Computed values

Task: estimate the PBEsol result for Cs2RbInF6 (R-3).
Answer: conventional cell volume (hexagonal axes) 627.4 Å³, number of atoms in the cell 30 and volume per atom 20.91 Å³

Q: What does HSE06 give for NbTiVSi6 (Fmm2)?
A: The volume of the unit cell is 493.9 Å³ and the number of atoms in the cell is 36.

Q: What does r2SCAN+D4 give for orthoboric acid (P-1)?
A: The cell volume V is 124.0 Å³ and the number of formula units Z is 2.

Task: estimate the PBE result for ordered CaZr0.5Ti0.5O3 (P4/mmm).
Answer: volume of the unit cell 130.1 Å³, number of atoms in the cell 10 and volume per atom 13.01 Å³

Task: estimate the PBE+D3(BJ) result for GaB3N2As2 (Imm2).
Answer: unit cell volume (16 atoms) 247.4 Å³ and volume per atom 15.46 Å³

Task: estimate the r2SCAN+rVV10 result for Mg2PCl (Pna2_1).
Answer: unit-cell volume (16 atoms) 391.4 Å³ and volume per atom 24.46 Å³

Task: estimate the r2SCAN result for NaHf2N3 (Cmcm).
Answer: conventional cell volume 347.3 Å³ and number of formula units Z 4

Q: What does r2SCAN give for CaNd2ZrN4 (Fmm2)?
A: The unit-cell volume is 503.0 Å³, the number of atoms in the cell is 32 and the volume per atom is 15.72 Å³.